1. Zn₂Si₂As₃P in Fmm2: r2SCAN+D4 magnetic moment 0.00 μB/formula unit
2. CaGeF₆ in Fm-3m: r2SCAN0 magnetic moment 0.00 μB/formula unit
3. KEuCu₂Te₄ in P4mm: r2SCAN+rVV10 magnetic moment 6.83 μB/formula unit
4. Ni₂MnTe₆ in C2/m: r2SCAN+rVV10 magnetic moment 0.00 μB/formula unit
5. CsNaBaO2 in P-3m1: rev-vdW-DF2 magnetic moment 0.00 μB/formula unit
6. YNi₂Ir₃ in P6/mmm: r²SCAN magnetic moment 0.00 μB/formula unit
7. SrBiFeMnO6 in R3: PBE+U magnetic moment 8.0 μB/formula unit
8. Ba₂HfO₄ in I4/mmm: HSE06 magnetic moment 0.00 μB/formula unit
9. Pa₂Se₄Br in Ima2: r2SCAN+rVV10 magnetic moment 1.00 μB/formula unit
10. Mn3IrRhSe8 in Cm: HSE06 (remark: not the ground state) magnetic moment 11.00 μB/formula unit
11. Zn2SeS in R3m: r2SCAN+rVV10 magnetic moment 0.00 μB/formula unit
12. WIBr₂ in Amm2: HSE06+D3 magnetic moment 0.00 μB/formula unit
13. LuYCl₆ in R3: r2SCAN0 magnetic moment 0.00 μB/formula unit
14. LuSi3 in Cmcm: r2SCAN+rVV10 magnetic moment 0.00 μB/formula unit
15. Heusler MnIr₂Ga: r²SCAN (remark: other calculations of this phase find no net moment) magnetic moment 4.13 μB/formula unit
16. La3Sb5O12 in I-43m: HSE06 magnetic moment 0.00 μB/formula unit
17. CrMnP₂ in Pmn2₁: r²SCAN magnetic moment 2.96 μB/formula unit
18. Sr₂MgP₂ in Cmc2₁: HSEsol magnetic moment 0.00 μB/formula unit
19. Li₂MgAl₂₀ in Cmmm: r²SCAN magnetic moment 0.00 μB/formula unit
20. Sc₅Mg₃Rh₂Cd₂ in F-43m: r²SCAN magnetic moment 0.00 μB/formula unit
21. CoRhIr₂Cu₂ in Pmm2: GGA-PBE (remark: another spin order may be lower) magnetic moment 2.14 μB/formula unit
22. VBeAl₂ in P4/nmm: GGA-PBE magnetic moment 0.00 μB/formula unit
23. MnFePt in P3m1: PW91 (remark: not the ground state) magnetic moment 6.28 μB/formula unit
24. Cr3Mn3Bi2 in P-6m2: GGA-PBE (remark: another spin order may be lower) magnetic moment 6.52 μB/formula unit
25. ScHf₂N in P2₁/m: r²SCAN magnetic moment 0.00 μB/formula unit
26. SeO₂ in P1: r2SCAN+rVV10 magnetic moment 0.00 μB/formula unit